[r2SCAN+rVV10] NbIn in I4/mmm: net moment per formula unit = 0.00 μB
[PBE] LaNiBN in P4/nmm: total magnetic moment per formula unit = 0.00 μB
[r2SCAN] Pb₂Rh in I4/mcm: total spin moment = 0.00 μB per formula unit
[r2SCAN+rVV10] K₉Sb₃H₅F in P4mm: magnetic moment per formula unit = 0.00 μB
[r2SCAN] post-perovskite Mn₂O₃ (remark: other calculations of this phase find no net moment): total spin moment = 8.0 μB/formula unit
[r2SCAN] Cr₂TeSe₂ in Immm: total spin moment = 6.0 μB per formula unit
[r2SCAN] V₅FeCoN₇ in P3m1 (remark: the magnetic order is undecided): total spin moment = 3.09 μB per formula unit
[r2SCAN] CdLa₂AsP₃ in P2₁: total spin moment per formula unit = 0.00 μB